Computed values

According to r²SCAN+rVV10, BiFrSe2 (R-3m, no. 166) has an energy above the hull (EAH) of 0.0 meV atom⁻¹, a crystallographic density Dx of 7.13 g/cm³ and an E_form (SOC) of -0.811 eV per atom. At the r²SCAN level, α-calcium difluoride shows a vibrational free energy F_vib at T = 50 K of 48 meV atom⁻¹, a vibrational free energy F_vib at T = 100 K of 47 meV atom⁻¹, a vibrational free energy F_vib at T = 200 K of 37 meV atom⁻¹, a vibrational free energy F_vib at T = 298 K of 18 meV atom⁻¹, a vibrational free energy F_vib at T = 600 K of -81 meV atom⁻¹ and a vibrational free energy F_vib at T = 1000 K of -270 meV atom⁻¹.